Calculated properties

According to DFT (r2SCAN), Ca2AlSn2 [C2/m] has an optical absorption per unit volume of a small spherical particle in water between 400 and 700 nm of 12 μm²/μm³ and an optical absorption per unit volume of a small spherical particle in water between 700 and 1350 nm of 5.3 μm²/μm³. At the DFT (r2SCAN) level, La2SiP4 [P21/m] shows an optical absorption per unit volume of a small spherical particle in water between 400 and 700 nm of 8.1 μm²/μm³ and an optical absorption per unit volume of a small spherical particle in water between 700 and 1350 nm of 5.8 μm²/μm³. At the DFT (r2SCAN) level, the zirconium ruthenium oxide Zr6RuO [P-1] shows an optical absorption per unit volume of a small spherical particle in water between 400 and 700 nm of 12 μm²/μm³ and an optical absorption per unit volume of a small spherical particle in water between 700 and 1350 nm of 4.2 μm²/μm³. At the DFT (r2SCAN) level, the Ag-Au-Zn compound Ag5Au4Zn2 [P2/m] shows an optical absorption per unit volume of a small spherical particle in water between 400 and 700 nm of 29 μm²/μm³ and an optical absorption per unit volume of a small spherical particle in water between 700 and 1350 nm of 2.1 μm²/μm³. According to DFT (r2SCAN), the strontium gold antimonide Sr2Au3Sb [Fmmm] has an optical absorption per unit volume of a small spherical particle in water between 400 and 700 nm of 22 μm²/μm³ and an optical absorption per unit volume of a small spherical particle in water between 700 and 1350 nm of 4.3 μm²/μm³. At the DFT (r2SCAN) level, the nickel niobium sulfide Ni2Nb9S6 [P-62m] shows an optical absorption per unit volume of a small spherical particle in water between 400 and 700 nm of 13 μm²/μm³ and an optical absorption per unit volume of a small spherical particle in water between 700 and 1350 nm of 4.3 μm²/μm³. At the DFT (r2SCAN) level, IrY4SeS2 [P2/m] shows an optical absorption per unit volume of a small spherical particle in water between 400 and 700 nm of 14 μm²/μm³ and an optical absorption per unit volume of a small spherical particle in water between 700 and 1350 nm of 17 μm²/μm³. According to DFT (r2SCAN), the Sc-Zn-Ga compound Sc4Zn2Ga5 [P2/m] has an optical absorption per unit volume of a small spherical particle in water between 400 and 700 nm of 15 μm²/μm³ and an optical absorption per unit volume of a small spherical particle in water between 700 and 1350 nm of 6.8 μm²/μm³. According to DFT (r2SCAN), the Rh-Zn-Al compound Rh5ZnAl4 [P4/mmm] has an optical absorption per unit volume of a small spherical particle in water between 400 and 700 nm of 17 μm²/μm³ and an optical absorption per unit volume of a small spherical particle in water between 700 and 1350 nm of 6.4 μm²/μm³. According to DFT (r2SCAN), the Hf-Mn-Ir compound Hf2MnIr [P4/mmm] has an optical absorption per unit volume of a small spherical particle in water between 400 and 700 nm of 9.2 μm²/μm³ and an optical absorption per unit volume of a small spherical particle in water between 700 and 1350 nm of 4.8 μm²/μm³. At the DFT (r2SCAN) level, the Rh-Au-In compound Rh5AuIn4 [P4/mmm] shows an optical absorption per unit volume of a small spherical particle in water between 400 and 700 nm of 19 μm²/μm³ and an optical absorption per unit volume of a small spherical particle in water between 700 and 1350 nm of 5.6 μm²/μm³. According to DFT (r2SCAN), Mg3Rh3Ga2B [P-62m] has an optical absorption per unit volume of a small spherical particle in water between 400 and 700 nm of 13 μm²/μm³ and an optical absorption per unit volume of a small spherical particle in water between 700 and 1350 nm of 4.8 μm²/μm³. According to r²SCAN+rVV10, Y6Bi2SbTe3 [C2/m] has an optical absorption per unit volume of a small spherical particle in water between 400 and 700 nm of 11 μm²/μm³ and an optical absorption per unit volume of a small spherical particle in water between 700 and 1350 nm of 16 μm²/μm³. At the DFT (r2SCAN) level, BaMgPtZn2 [Imm2] shows an optical absorption per unit volume of a small spherical particle in water between 400 and 700 nm of 26 μm²/μm³ and an optical absorption per unit volume of a small spherical particle in water between 700 and 1350 nm of 3.9 μm²/μm³. At the DFT (r2SCAN) level, the zirconium sulfide Zr5S4 [I4/m] shows an optical absorption per unit volume of a small spherical particle in water between 400 and 700 nm of 21 μm²/μm³ and an optical absorption per unit volume of a small spherical particle in water between 700 and 1350 nm of 6.7 μm²/μm³. According to DFT (r2SCAN), Sc4SbS3 [P63/mmc] has an optical absorption per unit volume of a small spherical particle in water between 400 and 700 nm of 34 μm²/μm³ and an optical absorption per unit volume of a small spherical particle in water between 700 and 1350 nm of 8.0 μm²/μm³. At the DFT (r2SCAN) level, the calcium gold nitride Ca2AuN [Cmcm] shows an optical absorption per unit volume of a small spherical particle in water between 400 and 700 nm of 19 μm²/μm³ and an optical absorption per unit volume of a small spherical particle in water between 700 and 1350 nm of 5.1 μm²/μm³. According to DFT (r2SCAN), the Fe-Rh-In compound Fe3Rh4In [P4/mmm] has an optical absorption per unit volume of a small spherical particle in water between 400 and 700 nm of 10 μm²/μm³ and an optical absorption per unit volume of a small spherical particle in water between 700 and 1350 nm of 4.1 μm²/μm³. At the DFT (r2SCAN) level, Chevrel phase Mo6LiSe8 shows an optical absorption per unit volume of a small spherical particle in water between 400 and 700 nm of 7.5 μm²/μm³ and an optical absorption per unit volume of a small spherical particle in water between 700 and 1350 nm of 3.1 μm²/μm³. According to DFT (r2SCAN), the magnesium platinum silicide MgPt2Si2 [C2/m] has an optical absorption per unit volume of a small spherical particle in water between 400 and 700 nm of 15 μm²/μm³ and an optical absorption per unit volume of a small spherical particle in water between 700 and 1350 nm of 6.1 μm²/μm³. At the DFT (r2SCAN) level, Sc2InAl5 [Amm2] shows an optical absorption per unit volume of a small spherical particle in water between 400 and 700 nm of 11 μm²/μm³ and an optical absorption per unit volume of a small spherical particle in water between 700 and 1350 nm of 4.0 μm²/μm³. At the DFT (r2SCAN) level, the Ag-Zn-Al compound Ag3Zn2Al [P4/mmm] shows an optical absorption per unit volume of a small spherical particle in water between 400 and 700 nm of 13 μm²/μm³ and an optical absorption per unit volume of a small spherical particle in water between 700 and 1350 nm of 4.3 μm²/μm³. At the DFT (r2SCAN) level, the hafnium copper nitride Hf3CuN [Cmcm] shows an optical absorption per unit volume of a small spherical particle in water between 400 and 700 nm of 19 μm²/μm³ and an optical absorption per unit volume of a small spherical particle in water between 700 and 1350 nm of 5.6 μm²/μm³. At the DFT (r2SCAN) level, the niobium germanide Nb2Ge [I4/mcm] shows an optical absorption per unit volume of a small spherical particle in water between 400 and 700 nm of 13 μm²/μm³ and an optical absorption per unit volume of a small spherical particle in water between 700 and 1350 nm of 4.8 μm²/μm³. At the DFT (r2SCAN) level, the Sc-Pt-Ga compound Sc2PtGa3 [Pmm2] shows an optical absorption per unit volume of a small spherical particle in water between 400 and 700 nm of 16 μm²/μm³ and an optical absorption per unit volume of a small spherical particle in water between 700 and 1350 nm of 4.9 μm²/μm³. According to DFT (r2SCAN), the Mg-Cu-Al compound MgCu2Al5 [Immm] has an optical absorption per unit volume of a small spherical particle in water between 400 and 700 nm of 6.3 μm²/μm³ and an optical absorption per unit volume of a small spherical particle in water between 700 and 1350 nm of 2.2 μm²/μm³. At the DFT (r2SCAN) level, the scandium niobium germanide Sc2Nb3Ge3 [Amm2] shows an optical absorption per unit volume of a small spherical particle in water between 400 and 700 nm of 14 μm²/μm³ and an optical absorption per unit volume of a small spherical particle in water between 700 and 1350 nm of 4.6 μm²/μm³. According to DFT (r2SCAN), the Cu-Zn-Ga compound Cu5ZnGa2 [I4/mmm] has an optical absorption per unit volume of a small spherical particle in water between 400 and 700 nm of 21 μm²/μm³ and an optical absorption per unit volume of a small spherical particle in water between 700 and 1350 nm of 3.0 μm²/μm³. According to DFT (r2SCAN), Sc2Mg2CuAgAu2 [P-4m2] has an optical absorption per unit volume of a small spherical particle in water between 400 and 700 nm of 31 μm²/μm³ and an optical absorption per unit volume of a small spherical particle in water between 700 and 1350 nm of 4.1 μm²/μm³. According to r²SCAN+U, Mg6MnCrO8 [P4/mmm] has an optical absorption per unit volume of a small spherical particle in water between 400 and 700 nm of 1.4 μm²/μm³ and an optical absorption per unit volume of a small spherical particle in water between 700 and 1350 nm of 9.3 μm²/μm³. According to DFT (r2SCAN), the strontium nickel antimonide Sr3Ni4Sb4 [I-43m] has an optical absorption per unit volume of a small spherical particle in water between 400 and 700 nm of 20 μm²/μm³ and an optical absorption per unit volume of a small spherical particle in water between 700 and 1350 nm of 9.2 μm²/μm³. At the DFT (r2SCAN) level, CrFe7 [Fm-3m] shows an optical absorption per unit volume of a small spherical particle in water between 400 and 700 nm of 15 μm²/μm³ and an optical absorption per unit volume of a small spherical particle in water between 700 and 1350 nm of 4.1 μm²/μm³.